Q: What does PBE give for tetragonal Ba2SbTaO6 (P4/mmm, #123)?
A: The unit-cell volume (Z = 1) is 155.5 Å³.

Task: estimate the PBE+D3(BJ) result for rhombohedral InTe (R3m, #160).
Answer: unit cell volume (hexagonal axes) 422.2 Å³ and number of formula units Z 6

Task: estimate the PBE+D3(BJ) result for trigonal ReMoS2Se2 (P3m1, #156).
Answer: volume of the conventional unit cell 108.3 Å³, number of formula units Z 1 and volume per atom 18.06 Å³

Task: estimate the PBE result for tetragonal Al2CuPtRu2 (P4/mmm, #123).
Answer: unit-cell volume (Z = 1) 82.30 Å³

Task: estimate the MS2 result for Ga2AlAs3 (I-4m2).
Answer: unit cell volume (12 atoms) 272.6 Å³ and volume per atom 22.72 Å³

Q: What does PET-MAD-S 1.6 (machine-learned potential) give for wurtzite CdTe (P63mc)?
A: The unit cell volume is 140.9 Å³ and the number of atoms in the cell is 4.

Q: What does PBEsol give for tetragonal AuBa2 (I4/mmm, #139)?
A: The unit cell volume is 233.5 Å³ and the number of atoms in the cell is 6.

Task: estimate the PBE result for Ho2FeGa8 (P4/mmm).
Answer: conventional cell volume (Z = 1) 199.8 Å³